SnAl5Sr3Ba2 (#187)
functional: r2SCAN
ε_1 at 633 nm: 0.52
imaginary dielectric function ε_2(633 nm): 22

PbAu2P2 (#63)
functional: r2SCAN
ε_1 at 633 nm: -0.52
imaginary dielectric function ε_2(633 nm): 12